[r²SCAN] Ir₃Mg₂V (P4/mmm): density = 13.07 g/cm³, energy above competing phases = 55 meV/atom, cohesive energy = 5.38 eV/atom, states at Fermi level = 0.45 per eV per atom
[r2SCANh] AgSbTe (C2/m): density = 6.64 g/cm³, energy above competing phases = 41 meV/atom
[a learned potential] amorphous GeTe (atomic ratio Ge:Te = 35:65): density = 5.313 g/cm³, number density = 29.529 atoms/nm³, mean coordination = 2.821
[r²SCAN] Ba₄Ge₂₉Zn₅ (F4̄3m): density = 5.25 g/cm³, energy above competing phases = 73 meV/atom, cohesive energy = 3.51 eV/atom, states at Fermi level = 0.32 per eV per atom